Simulation summary

HSE06 gives AlPt2Zn2Ga2 (R-3m) (remark: doubtful: it includes the strain energy of another functional's geometry) a formation energy from the elements of -0.53 eV atom⁻¹.
r2SCAN predicts that CsCl-type RbBr (spin-unpolarized) has a formation energy from the elements of -1.97 eV atom⁻¹. Experimentally, RbBr (Fm-3m) has a formation enthalpy of -389 kJ/mol, or -2.02 eV/atom (298 K).